First-principles data

Task: estimate the r²SCAN result for Na1 O4 Ti1 Y1 [Pnma, orthorhombic].
Answer: cell volume (Z = 4) 397.6 Å³

Task: estimate the PBEsol result for N1 O15 W6 [Pm, monoclinic].
Answer: cell volume (22 atoms) 293.5 Å³

Q: What does SG4 give for F3 Fr1 K2 [P-3m1, trigonal]?
A: The cell volume (6 atoms) is 133.5 Å³ and the volume per atom is 22.25 Å³.

Task: estimate the r²SCAN0 result for Be1 Cl4 Li2 [Pnma, orthorhombic].
Answer: cell volume 521.6 Å³ and number of formula units Z 4

Task: estimate the PBE result for Ni1 Zr2 [I4/mcm, tetragonal].
Answer: cell volume 221.4 Å³ and number of atoms in the cell 12

Q: What does r²SCAN+rVV10 give for Bi1 Ir1 La1 O6 [P312, trigonal]?
A: The cell volume (Z = 1) is 131.1 Å³.

Q: What does MACE-MPA-0 (machine-learned potential) give for ordered Al0.875In0.125As [P-3m1, trigonal]?
A: The cell volume is 308.2 Å³ and the number of atoms in the cell is 16.

Q: What does rigid-ion Morse (force field) give for ordered SrZr0.5Ti0.5O3 [P4/mmm, tetragonal]?
A: The cell volume (10 atoms) is 132.1 Å³.

Task: estimate the rVV10 result for Cu2 Te3 Zr1 [P21/m, monoclinic].
Answer: cell volume (12 atoms) 317.4 Å³

Task: estimate the HSE06 result for Al3 Cu1 Sc2 [Cm, monoclinic].
Answer: cell volume (12 atoms) 213.5 Å³ and volume per atom 17.80 Å³

Q: What does PET-OMat-S (machine-learned potential) give for ordered Cd0.2Hg0.8S0.8Te0.2 [I-4m2, tetragonal]?
A: The cell volume is 573.0 Å³, the number of atoms in the cell is 20 and the volume per atom is 28.65 Å³.

Task: estimate the HSE06 result for As3 B2 Ga1 [P3m1, trigonal].
Answer: cell volume (6 atoms) 98.79 Å³

Task: estimate the HSEsol result for α-Bi2O3.
Answer: cell volume (Z = 4) 323.6 Å³ and volume per atom 16.18 Å³

Task: estimate the rev-vdW-DF2 result for In4Sb2Te9 [C2/m].
Answer: cell volume (Z = 2) 961.4 Å³

Q: What does PBEsol give for Al1 Co1 O3 [R-3, rhombohedral]?
A: The cell volume (hexagonal axes) is 255.0 Å³ and the number of formula units Z is 6.

Q: What does PBE give for Bi2 Sn1 Zr5 [C2/c, monoclinic]?
A: The cell volume is 754.9 Å³ and the number of formula units Z is 4.